ZnGeF6 in Fm-3m by r²SCAN (remark: has imaginary modes) → most negative vibrational frequency of the lattice -72 cm^-1, frequency of the highest phonon mode 718 cm^-1, maximum longitudinal phonon frequency at the Gamma point 706 cm^-1
Sr2ZrTiO6 in Fm-3m by r²SCAN (remark: has imaginary modes) → most negative vibrational frequency of the lattice -138 cm^-1, frequency of the highest phonon mode 852 cm^-1